B1 CTi | r2SCAN | direction-averaged CLTE at 300 K (full QHA with r2SCAN) 6.0 ppm/K | r²SCAN percentage of the remaining modes' thermal expansion offset at 300 K by modes that stiffen with increasing volume 0.0 % [observed: linear thermal expansion coefficient = 7.4 10⁻⁶/K (mean value)]
CN$_{2}$Rb$_{2}$ (No. 12) | r2SCAN, fully quasi-harmonic | direction-averaged CLTE at 300 K (full QHA with r2SCAN) 32.5 ppm/K
Th2TiGeO8 (I-4m2) | r2SCAN, fully quasi-harmonic | direction-averaged CLTE at 300 K (full QHA with r2SCAN) 2.5 ppm/K
GeIr$_{4}$Zn$_{3}$ (No. 229) | r2SCAN | direction-averaged CLTE at 300 K (full QHA with r2SCAN) 10.7 ppm/K | absolute ratio of negative- to positive-Grüneisen mode contributions to thermal expansion at 300 K, calculated with r²SCAN 0.0 %
filled skutterudite Fe$_{4}$LaP$_{12}$ | r2SCAN | direction-averaged CLTE at 300 K (full QHA with r2SCAN) 7.6 ppm/K | r²SCAN percentage of the remaining modes' thermal expansion offset at 300 K by modes that stiffen with increasing volume 0.0 %